With r²SCAN+rVV10, we obtain for La$_{4}$Ag$_{5}$Sb$_{7}$ in I$\bar{4}$2m, tetragonal an interband ε2 (3 eV) of 17 and an interband ε2 (5 eV) of 8.0.
Calculations on Y5Co2B6 in R-3m with DFT-r2SCAN yield a permittivity at 633 nm (ε1) of 14 and a permittivity at 633 nm (ε2) of 18.
With r²SCAN+rVV10, we obtain for In2SnBi in P4mm a nearest neighbours (Bi–Bi) of 3.29 Å, a nearest neighbours (In–In) of 3.29 Å and a nearest neighbours (Sn–Sn) of 3.29 Å.
With DFT-r2SCAN, we obtain for Na$_{6}$TeSeH$_{2}$ in Fm$\bar{3}$m, cubic a mean electron mass of 0.32 m_e.